At the r2SCAN level, the calcium cadmium zinc phosphide CaCdZnP2 (P21/m) shows a m_e* of 0.30 m0.
At the r2SCAN level, ThCr2Si2-type BaCu2S2 shows a m_e* of 0.33 m0.
At the PBE level, AgNCO (R3m) shows a m_e* of 0.74 m0.
At the r2SCAN level, orthorhombic SmCrO3 shows a m_e* of 1.15 m0.
At the PBE+D3(BJ) level, α-quartz SiO2 (P3121) (biaxially strained by +1% in the (0001) plane) shows a m_e* of 0.51 m0. Measurements on SiO2 (amorphous) find an electron mass of 0.5 m_e (film, tunnelling effective mass, thermally grown thin oxide, Fowler-Nordheim tunnelling).
According to optB86b-vdW, cristobalite-type BPO4 (I-4) (biaxially strained by +0.5% in the (001) plane) has a m_e* of 0.58 m0.
According to r2SCAN, the strontium zinc indium phosphide SrZnInP2 (R-3m) has a m_e* of 0.23 m0.
At the r2SCAN level, CaCN2 (R-3m) (with the lattice vectors of CdCN2) shows a m_e* of 0.58 m0.
According to TASK, zinc-blende ZnS (under uniaxial strain of +3% in the [001] direction, other dimensions fixed) has a m_e* of 0.24 m0. When unstrained ZnS (cubic, F-43m) is measured, the electron mass is 0.34 m_e.
According to LDA, wulfenite (PbMoO4) has a m_e* of 0.88 m0.
According to PBEsol, the sodium beryllium oxide Na2BeO2 (I4/mmm) has a m_e* of 0.43 m0.
According to PBEsol, Mg2AsCl (P3m1) has a m_e* of 0.19 m0.
At the r2SCAN level, O3-NaScO2 (biaxially strained by +1% in the (0001) plane) shows a m_e* of 1.20 m0.
According to PBEsol, ordered Sc0.5Al0.5N (P4/mmm) (+3.6% strain applied along the [110] axis) has a m_e* of 0.23 m0.
At the PBEsol level, CuAu-ordered Ga0.5Al0.5As (P-4m2) (remark: doubtful) shows a m_e* of 0.08 m0.
At the PW91 level, antifluorite Na2Se (Fm-3m) shows a m_e* of 0.24 m0.
According to r2SCAN+rVV10, RbScZnPo3 (Cmcm) has a m_e* of 0.68 m0.
According to PBEsol, the lead sulfide PbS (P63/mmc) has a m_e* of 0.26 m0. Measurements on PbS (Fm-3m) find an electron mass of 0.1 m_e.
According to r2SCAN, LaPS4 (I-4) has a m_e* of 0.47 m0.
According to PBEsol, SrBiO3 (P21/c) (+3% biaxial strain in the (001) plane) has a m_e* of 0.39 m0.
According to PBEsol, the lithium iodide LiI (Fm-3m) (biaxially strained by -1.5% in the (001) plane) has a m_e* of 0.56 m0.
At the PBE level, antifluorite Rb2Se (Fm-3m) (+1.2% biaxial strain in the (001) plane) shows a m_e* of 0.32 m0.
At the PBE level, the barium copper selenide BaCu2Se2 (I4/mmm) (biaxially strained by -1% in the (001) plane) shows a m_e* of 0.20 m0.
According to LDA, ilmenite-type MgGeO3 (under 4 GPa pressure) has a m_e* of 0.36 m0.